DFT results

Task: estimate the r2SCAN+rVV10 and r2SCAN result for YCuTe2 in No. 156 (remark: signs depend on the cell's orientation).
Answer: piezoelectric strain coefficient (d15) -8.0 pC/N, piezoelectric strain coefficient (d22) 0.3 pC/N, piezoelectric strain coefficient (d31) 0.0 pC/N and piezoelectric strain coefficient (d33) -2.8 pC/N

Q: What does r2SCAN+rVV10 with HSE06 band edges give for a Sb substitutional on Sn (Sb(Sn)) in wurtz-kesterite Ag2CdSnS4 (remark: further charges may be stable)?
A: The zero phonon line (hole capture at charge -1) is 1.00 eV, the relaxation energy (hole capture at charge -1) is 0.49 eV, the mean phonon energy (hole capture at charge -1) is 9 meV, the lower bound on the Huang Rhys factor (hole capture at charge -1) is 52.1, the classical barrier to nonradiative capture (hole capture at charge -1) is 0.13 eV and the emission peak if radiative (hole capture at charge -1) is 0.51 eV.

Q: What does r²SCAN give for La2RhTl8 in P4/mmm?
A: The absorption of a small sphere in water (400 to 700 nm) is 19 μm²/μm³ and the absorption of a small sphere in water (700 to 1350 nm) is 3.4 μm²/μm³.

Task: estimate the r²SCAN result for MgPdF6 in No. 163.
Answer: mean phonon frequency (Mg) 318 cm-1, mean phonon frequency (Pd) 282 cm-1 and mean phonon frequency (F) 335 cm-1

Task: estimate the r2SCAN + SOC result for FeP3 in No. 2 (remark: The undoped crystal's own electrons and holes change the coefficient by 10 μV/K or more up to 10¹⁸ per cm³ at 600 K and up to 10¹⁹ at 900 K, and the second set's often at heavier doping and lower temperature too. Those values, of which some even have their sign reversed, hang on the gap, and on giving electrons and holes the same relaxation time. r2SCAN usually makes a gap too narrow).
Answer: undoped Seebeck coefficient with scattering by density of states (600 K) -228 μV/K and undoped Seebeck coefficient with scattering by density of states (900 K) -151 μV/K

Task: estimate the r2SCAN+rVV10 result for Al3H7S in No. 156.
Answer: volume 13.2 Å³/atom

Task: estimate the r²SCAN result for HfPd2Au4 in No. 12.
Answer: states at Fermi level with spin-orbit coupling 0.40 per eV per atom

Task: estimate the r²SCAN result for MoN2 in No. 187 (remark: doubtful).
Answer: mean electronic relative permittivity 14.88 and long-wavelength refractive index (mean over directions) 3.858

Task: estimate the HSE result for NiAl2O4 in Cm.
Answer: calculated least direct gap 4.00 eV

Q: What does r2SCAN+rVV10 shifted to the HSE06 gap give for K2ScGaBr6 in No. 148?
A: The refractive index at long wavelengths is 1.92, the electronic permittivity is 3.69, the refractive index at 589 nm is 2.01, the birefringence at long wavelengths is 0.036, the birefringence at 589 nm is 0.041 and the Abbe number is 14.

Task: estimate the r2SCAN+rVV10 result for Ca3Sb2F in Pnma.
Answer: plasma frequency 3.34 eV, rms Fermi velocity 8.66 ×10⁵ m/s, resistivity times mean free path 38.9 ×10⁻¹⁶ Ω m², lowest plasma frequency 0.14 eV, highest plasma frequency 5.77 eV and resistivity times mean free path along best axis 13.1 ×10⁻¹⁶ Ω m²

Task: estimate the r²SCAN result for amorphous GeSeS (atomic ratio Ge:Se:S = 27:48:25) (remark: a learned potential made the glass).
Answer: static dielectric constant 6.879

Task: estimate the r2SCAN+rVV10 with HSE06 band edges result for a missing Te atom (v(Te)) in AgMg2GaTe4 in No. 121.
Answer: zero phonon line (hole capture at charge +1) 1.09 eV, relaxation energy (hole capture at charge +1) 0.62 eV, mean phonon energy (hole capture at charge +1) 13 meV, lower bound on the Huang Rhys factor (hole capture at charge +1) 48.6, classical barrier to nonradiative capture (hole capture at charge +1) 0.09 eV and emission peak if radiative (hole capture at charge +1) 0.47 eV

Task: estimate the optB88-vdW result for Ca4Zn3CdSi4 in No. 44.
Answer: density of states within about 0.4 eV of the Fermi level 0.275 states/eV per atom

Task: estimate the DFT-LDA result for Mo2P3 in No. 187 (ε_biax = +0.75% in the (0001) plane).
Answer: volume 15.1 Å³/atom

Q: What does r2SCAN+rVV10 with HSE06 band edges give for an Er substitutional on Cd (Er(Cd)) in Cd3Te2Se in No. 9 (4a site at x = 0, y = 0.08, z = 0, growth conditions giving the lowest defect formation energy)?
A: The formation energy with Fermi level in mid gap is 1.03 eV.